Computed values

Within r2SCAN, Sc2MgAu4Ga2 in Amm2 is found to have a net magnetisation per formula unit of 0.00 μB. Within r2SCAN, Ba2Mn2SnSb3 in Immm, #71 is found to have a net magnetisation per formula unit of 0.00 μB. Within r2SCAN, antiperovskite Rb3AuO is found to have a net magnetisation per formula unit of 0.00 μB. Within r²SCAN+U, NaWF6 in C2/m, #12 (remark: the magnetic order is undecided) is found to have a net magnetisation per formula unit of 1.00 μB.